DFT results

formula; space group; functional; remark; result
Heusler MnRu₂Ga; -; DFT-PBEsol; not the ground state; cell volume (Z = 4) 206.8 Å³
IrNiCuAl₃; P4mm, tetragonal; MACE-MPA-0 (machine-learned potential); -; "cell volume 77.40 Å³; number of atoms in the cell 6"
CsBa3Ge4; Pmmn; DFT (r2SCAN); -; cell volume (Z = 2) 555.4 Å³
NbGeSi₂O₈; Pm, monoclinic; MACE-MPA-0 (machine-learned potential); -; "cell volume 114.7 Å³; number of formula units Z 1"
ZrPN₃; Amm2, orthorhombic; DFT-PBEsol; -; cell volume (10 atoms) 145.0 Å³
Pb2ThO4; I4/mmm; r²SCAN+rVV10; -; "cell volume 245.7 Å³; number of formula units Z 2; volume per atom 17.55 Å³"
MoAgSi₂; P4mm, tetragonal; DFT (r2SCAN); -; "cell volume (Z = 2) 117.3 Å³; volume per atom 14.66 Å³"
Na₆Tb₈O₁₂(O₂)₃; P2₁/c, monoclinic; r²SCAN0; -; "cell volume 875.5 Å³; number of atoms in the cell 64; volume per atom 13.68 Å³"